Computed values

Ti<sub>2</sub>O(PO<sub>4</sub>)<sub>2</sub> in P-1, No. 2, substitutional gallium impurity at the titanium site, 2i site at (0.14, 0.38, 0.31), under the growth conditions most favorable for the defect by r2SCAN with HSE06 band edges (remark: further charges may be stable) -> formation energy ΔE<sub>f</sub> with the Fermi level at the center of the bandgap 0.57 eV
CdIn4P4Se in R3m, F on Se's site, in the growth that favours it most by r2SCAN+rVV10 with HSE06 band edges (remark: further charges may be stable) -> formation energy ΔE<sub>f</sub> with the Fermi level at the center of the bandgap 0.83 eV